Computed values

1. Cd0.75Rh0.25Se in P63mc, random alloy: r2SCAN+rVV10 (remark: The cell didn't keep the structure that is given, since its atoms lie 0.40 Å (rms) from their sites, so its values are those of a distorted form; One of its two starts of the spins gave no result, and may have been far lower, so its energies are only upper limits) avg. interatomic distance for bonded Cd–Se pairs 2.65 Å, avg. interatomic distance for bonded Rh–Se pairs 2.43 Å
2. Sr0.619Ba0.381TiO3 in Pm-3m, random alloy: r²SCAN (remark: The cell didn't keep the structure that is given, since the atoms of one kind of site moved 0.09 Å together, so its values are those of a distorted form) avg. interatomic distance for bonded Sr–O pairs 2.78 Å, avg. interatomic distance for bonded Ba–O pairs 2.82 Å